Calculated properties

BaZn2GaGe (I4mm) / r2SCAN meta-GGA / unscreened Drude ħω_p: 4.57 eV / lowest unscreened intraband plasma energy over electric-field directions: 3.82 eV / energy of the lowest plasmon mode: 11.83 eV / solar absorptance at zero transmittance: 46 % / visible light transmittance of a 10 nm film: 23 % / spectral extent of optical hyperbolicity: 0.00 eV
triclinic PtAgF₆ (P1̄) / r2SCAN meta-GGA / E_above_hull: 0.0 meV per atom / cohesive energy: 3.21 eV/atom / density: 6.35 g/cm³ / DFT+SOC formation energy: -1.499 eV/atom
trigonal PbGe₃C₂ (P3m1), -2.25% biaxial strain in the (11-20) plane / M06-SX / near-Fermi-level density of states (DOS, window half-width ≈ 0.2 eV): 0.076 states/eV per atom
cubic V₄TiHf (F4̄3m) / PET-OMat-S (machine-learned potential) / lowest Γ-point phonon frequency excluding acoustic modes (imaginary reported as negative): 70.54 cm⁻¹